formula	space group	functional	result
Ag2Al	Cm	r2SCAN meta-GGA	elastic tensor component C46 -2.9 GPa
Fe-langasite Ba3Fe3TaSi2O14	-	r2SCAN+U	elastic tensor component C11 131 GPa; elastic tensor component C12 63.4 GPa; elastic tensor component C13 72.5 GPa; elastic tensor component C33 165 GPa; elastic tensor component C44 49.6 GPa; elastic tensor component C14 7.0 GPa
C12H10N2S2Sn	P-1	r2SCAN+rVV10	elastic tensor component C11 23.6 GPa; elastic tensor component C12 8.1 GPa; elastic tensor component C13 6.3 GPa; elastic tensor component C22 27.6 GPa; elastic tensor component C23 7.0 GPa; elastic tensor component C33 16.0 GPa
Mn2Pd3Cu2	C2/m	r2SCAN meta-GGA	elastic tensor component C46 2.8 GPa
TiTa2Pd	P4mm	r2SCAN meta-GGA	elastic tensor component C11 235 GPa; elastic tensor component C12 184 GPa; elastic tensor component C13 145 GPa; elastic tensor component C33 241 GPa; elastic tensor component C44 75.8 GPa; elastic tensor component C66 72.5 GPa
orthorhombic GdFeO3	-	r2SCAN+U	elastic tensor component C44 91.2 GPa; elastic tensor component C55 81.4 GPa; elastic tensor component C66 115 GPa
ScZr5N4	C2/m	r2SCAN meta-GGA	elastic tensor component C46 1.2 GPa
Sr2CrZrO6	I4/m	r2SCAN+U	elastic tensor component C11 294 GPa; elastic tensor component C12 107 GPa; elastic tensor component C13 108 GPa; elastic tensor component C33 329 GPa; elastic tensor component C44 87.0 GPa; elastic tensor component C66 125 GPa
Ga3Al2P3S3	Pmm2	r2SCAN meta-GGA	elastic tensor component C44 35.9 GPa; elastic tensor component C55 51.4 GPa; elastic tensor component C66 17.1 GPa
CoP4O12	P-1	r2SCAN+U	elastic tensor component C45 3.2 GPa; elastic tensor component C46 -0.7 GPa; elastic tensor component C56 11.4 GPa
CaYRh2In4	Amm2	r2SCAN meta-GGA	elastic tensor component C11 104 GPa; elastic tensor component C12 89.4 GPa; elastic tensor component C13 64.2 GPa; elastic tensor component C22 116 GPa; elastic tensor component C23 63.9 GPa; elastic tensor component C33 111 GPa
Y3Au4Si4	Immm	r2SCAN meta-GGA	elastic tensor component C11 168 GPa; elastic tensor component C12 63.8 GPa; elastic tensor component C13 73.5 GPa; elastic tensor component C22 222 GPa; elastic tensor component C23 96.6 GPa; elastic tensor component C33 232 GPa